DFT-PBE run on wurtzite beryllium oxide finished: cell volume V = 27.91 Å³, number of atoms in the cell = 4, volume per atom = 6.978 Å³
r2SCAN+U run on TlVF₄ (thallium vanadium fluoride) [P2₁/m, monoclinic] finished: volume of the conventional unit cell (Z = 2) = 191.8 Å³